Computed values

DFT-r2SCAN run on Co3Ir2 intermetallic (P2/c, #13) finished: magnetization M = 1.31 Bohr magnetons per atom
DFT-r2SCAN run on PrGa (Cmcm) (remark: metallic, and in good metals electrons carry most of the heat) finished: bulk modulus divided by modulus of rigidity = 1.99, longitudinal acoustic velocity = 3.80 km s⁻¹, vt = 2.08 km s⁻¹, Debye velocity = 2.32 km s⁻¹, Debye characteristic temperature = 230 K, glass limit of κ_lat = 0.49 W/m-K
DFT-HSE06 run on YAlS3 (Pnma) finished: high-frequency dielectric constant = 6.60, n = 2.57, birefringence = 0.056, normal-incidence reflectance below the band gap = 0.193, αe = 14.9 Å³ per formula unit
DFT-r2SCAN run on MnFeB2 (Pmc21) finished: shear modulus = 176 GPa, Young's modulus E = 404 GPa
DFT-r2SCAN run on Ca2MgAg3 intermetallic (P63/mmc, #194) finished: imaginary part of the dielectric constant due to interband transitions at 3 eV = 2.0, imaginary part of the dielectric constant due to interband transitions at 5 eV = 4.6
DFT-r2SCAN run on Sc4MnRh5 intermetallic (P4/mmm, #123) finished: real part of the dielectric constant at a wavelength of 633 nm = -5.9, dielectric loss factor ε″ at 633 nm wavelength = 12
r²SCAN+rVV10 run on Mn2CrS6 (manganese chromium sulfide) (C2/m, #12) finished: 44 component of the elastic stiffness tensor in Voigt notation = 29.4 GPa, 55 component of the elastic stiffness tensor in Voigt notation = 27.0 GPa, 66 component of the elastic stiffness tensor in Voigt notation = 21.9 GPa, 15 component of the elastic stiffness tensor in Voigt notation = 17.1 GPa, 25 component of the elastic stiffness tensor in Voigt notation = 2.5 GPa, 35 component of the elastic stiffness tensor in Voigt notation = 24.1 GPa
DFT-r2SCAN run on Cu11Al9 intermetallic (P2/m, #10) finished: heat of formation = -0.23 eV/atom
r²SCAN+U+rVV10 run on C12H18Mn3N4O18 (P-1, #2) (remark: without LO-TO splitting) finished: highest Γ-point phonon frequency = 3565 cm⁻¹
r²SCAN with HSE06 band edges run on SrCuScS3 (strontium copper scandium sulfide) (Cmcm, #63), Sc-on-Cu antisite defect (ScCu), in the growth regime where the defect forms most readily (remark: further charges may be stable) finished: defect formation energy E^f for a mid-gap Fermi level = 1.99 eV
DFT-PBEsol run on Zr5Nb intermetallic (C2/m, #12) finished: calculated energy gap = 0.00 eV
DFT-r2SCAN run on Cm2O2Se (P-3m1) finished: Cm-site μ_spin magnitude (incl. SO coupling) = 6.19 μ_B